formula  symmetry  case  functional  electronic specific heat coefficient [mJ/(mol K²)]
WCo2Ni  I-4m2  (100) surface, 7.1 Å film  PBEsol+DMFT  34.380
(110)-oriented V3W3N4 surface  P4mm  film thickness 4.1 Å  PBEsol+DMFT  12.79